Task: estimate the PBEsol+DMFT result for MoSn2 in I4/mcm.
Answer: linear specific heat coefficient γ 4.380 mJ/(mol K²)

Task: estimate the PBEsol+DMFT result for NbB4 in P63/mmc.
Answer: linear specific heat coefficient γ 3.950 mJ/(mol K²)

Q: What does PBEsol+DMFT give for TaTi2N3 in P31m?
A: The linear specific heat coefficient γ is 12.642 mJ/(mol K²).

Q: What does PBEsol+DMFT give for ScZrRh2 in Fm-3m?
A: The linear specific heat coefficient γ is 8.836 mJ/(mol K²).